r²SCAN+rVV10 shifted to the HSE06 gap gives monoclinic CdZn2Cl6 (No. 15) a refractive index n (λ → ∞) of 1.74, an electronic dielectric constant of 3.04, an index of refraction at 589 nm of 1.77, a long-wavelength refractive-index anisotropy of 0.064, an optical birefringence at 589 nm of 0.068 and an Abbe number (νd) of 40.

r²SCAN+rVV10 gives C20H32Cl2CuN4O12 (P-1) a mean atomic volume of 9.1 A^3/atom.